Simulation summary

Bi₂I₅Br (space group P1) was studied in HSE06+D3(BJ), where its unit cell volume (8 atoms) equals 313.9 Å³ and its volume per atom equals 39.23 Å³.
Within DFT-PBEsol, MgAu2Al (space group P4/mmm) is found to have a unit cell volume (4 atoms) of 66.51 Å³.
Ti4Cr3C2N5 (space group R3m) was studied in SevenNet-0 (machine-learned potential), where its unit cell volume (hexagonal axes) equals 391.8 Å³ and its number of formula units Z equals 3.
Within rVV10, PbS₂ (space group Pnnm) is found to have a unit cell volume (Z = 2) of 172.3 Å³.
InB₄Sb₅ (space group Cm) was studied in DFT-PBEsol, where its unit cell volume equals 406.6 Å³ and its number of atoms in the cell equals 20.
In₂Te (space group P3̄m1) was studied in HSE06+D3, where its unit cell volume equals 85.80 Å³, its number of formula units Z equals 1 and its volume per atom equals 28.60 Å³.
LiSr₂RhH₆ (space group Fm3̄m) was studied in DFT-PBEsol, where its unit cell volume equals 440.8 Å³ and its number of atoms in the cell equals 40.
Al₄PBiSb₂ (space group P4̄m2) was studied in r2SCAN0, where its unit cell volume (Z = 1) equals 216.6 Å³.
YbBrF (space group P4/nmm) was studied in DFT-r2SCAN, where its unit cell volume (Z = 2) equals 123.3 Å³ and its volume per atom equals 20.55 Å³.
Fe5GeSi4 (space group R-3m) was studied in DFT-r2SCAN, where its unit cell volume (hexagonal axes) equals 633.6 Å³, its number of atoms in the cell equals 60 and its volume per atom equals 10.56 Å³.
Within DFT-PBEsol, chalcopyrite AgInS₂ (space group I4̄2d) is found to have a unit cell volume (16 atoms) of 381.6 Å³.
Ba3PtI4 (space group P-3m1) was studied in rev-vdW-DF2, where its unit cell volume equals 360.7 Å³ and its number of atoms in the cell equals 8.
SnVO₄ (space group I4₁md) was studied in DFT-HSE06, where its unit cell volume (24 atoms) equals 260.2 Å³.
LaPd₂Au₂Zn (space group Cmmm) was studied in DFT-r2SCAN, where its unit cell volume equals 230.2 Å³ and its number of formula units Z equals 2.
Mg₂CdSe₃ (space group Cc) was studied in DFT-r2SCAN, where its unit cell volume (Z = 4) equals 650.2 Å³.
Within DFT-r2SCAN, MgPd₃Au (space group C2/c) is found to have a unit cell volume of 313.4 Å³ and a number of formula units Z of 4.
Within DFT-r2SCAN, RbNb₂O₅ (space group Cmmm) is found to have a unit cell volume of 204.1 Å³ and a number of formula units Z of 2.
Within DFT-r2SCAN, La2Co2Pb (space group R-3m) is found to have a unit cell volume (hexagonal axes, 15 atoms) of 449.7 Å³.
BaZnSbTe₄ (space group Pnnm) was studied in r2SCAN+rVV10, where its unit cell volume (28 atoms) equals 1045 Å³.
HfZrIr₂Co₂Pb₂ (space group P4̄m2) was studied in DFT-r2SCAN (remark: doubtful: it relaxed to a cell whose proportions differ from the given one's by over 8%), where its unit cell volume equals 137.8 Å³ and its number of formula units Z equals 1.
Within r2SCAN+D3(BJ), 1T-NbS₂ is found to have a unit cell volume (Z = 1) of 57.90 Å³.
Ba₆BiP₂I₃ (space group C2/m) was studied in r2SCAN+rVV10, where its unit cell volume equals 1008 Å³ and its number of formula units Z equals 2.
LiBeN (space group P6₃/mmc) was studied in r2SCAN+rVV10, where its unit cell volume (6 atoms) equals 45.90 Å³ and its volume per atom equals 7.650 Å³.
Ti3MoIn2 (space group Cmmm) was studied in DFT-PBEsol, where its unit cell volume (12 atoms) equals 208.2 Å³ and its volume per atom equals 17.35 Å³.